First-principles data

| crystal | symmetry | functional | high-frequency dielectric constant (HSE06) |
|---|---|---|---|
| Ba3Hf2O7 | I4/mmm | HSE06, on the structure from r2SCANh | 3.96 |